First-principles data

| Crystal | Functional | Calculated upper sheet's gap [eV] |
|---|---|---|
| MgAl<sub>2</sub>S<sub>4</sub>/GeBi<sub>2</sub>Te<sub>4</sub> bilayer | HSE06 with r2SCAN's spin-orbit shift | 3.02 |
| SiH/Bi<sub>2</sub>Te<sub>2</sub>S bilayer | HSE06 with r2SCAN's spin-orbit shift | 2.91 |